Simulation summary

MgGeTeO6 (P-31c) | r2SCAN meta-GGA | density 5.49 g/cm³ | energy above competing phases -5 meV/atom | cohesive energy 4.55 eV/atom
Mg4GeSe4S (Cm) | GGA-PBEsol | density 4.283 g/cm³ | mean distance to the nearest neighbour 2.659 Å | lattice constant a 12.13 Å | lattice constant b 5.454 Å | lattice constant c 8.578 Å | β of the conventional cell 135.0 °